In₅AlAs₂Sb₄ [Pm, No. 6]
functional: PET-OMAD-S (machine-learned potential)
unit cell volume (Z = 1): 377.1 Å³
volume per atom: 31.42 Å³

TiAg2 [P6/mmm]
functional: DFT (PBEsol)
volume of the conventional unit cell (3 atoms): 49.37 Å³

Mg₃Zn₂CdS₃Se₃ [Cm, No. 8]
functional: HSE06 hybrid DFT
volume of the conventional unit cell (Z = 2): 571.6 Å³
volume per atom: 23.82 Å³

Pb3SnSSe3 [Cm]
functional: PET-OMat-S (machine-learned potential)
conventional cell volume (16 atoms): 462.1 Å³

LaCuAl3 [I4mm]
functional: PET-OMat-S (machine-learned potential)
cell volume V (10 atoms): 197.5 Å³
volume per atom: 19.75 Å³

Zr3Pd3ZnIn2 [Amm2]
functional: r2SCAN meta-GGA
volume of the conventional unit cell: 336.8 Å³
number of atoms in the cell: 18

LaScSb [I4/mmm]
functional: r2SCAN+rVV10
unit-cell volume: 343.7 Å³
number of formula units Z: 4
volume per atom: 28.64 Å³

Pt₂CuZn₅ [I4/mmm, No. 139]
functional: r2SCAN meta-GGA
conventional cell volume: 220.5 Å³
number of atoms in the cell: 16
volume per atom: 13.78 Å³

Heusler ZrRu₂Sn
functional: r2SCAN meta-GGA
unit-cell volume: 267.0 Å³
number of formula units Z: 4
volume per atom: 16.69 Å³

Ba₂Te₂SeS [P1, No. 1]
functional: DFT (PBEsol)
cell volume: 210.3 Å³
number of formula units Z: 1

Ge₂BiGaTe₅ [P3m1, No. 156]
functional: rVV10
volume of the conventional unit cell: 274.6 Å³
number of atoms in the cell: 9
volume per atom: 30.51 Å³

Fe2O3 [Cmc21]
functional: HSE06 hybrid DFT
unit cell volume: 317.4 Å³
number of formula units Z: 4